crystal  space group  system  method  remark  formation enthalpy [eV]
Sc4AuAg2In  R-3m  neutral missing gold atom, 32-atom cell, from the pure elements  HSE06  doubtful: it includes the strain energy of another functional's geometry  2.8
elemental rhodium  Fm-3m  neutral hydrogen interstitial, 27-atom cell, from the pure elements  LDA  doubtful: it includes the strain energy of another functional's geometry  -0.3
Pb7S5SeTe  Cm  neutral copper interstitial, 42-atom cell, from the pure elements  r2SCAN+rVV10  -  1.3
YZnAl  P63/mmc  neutral missing yttrium atom, Y-rich  r2SCAN  -  3.3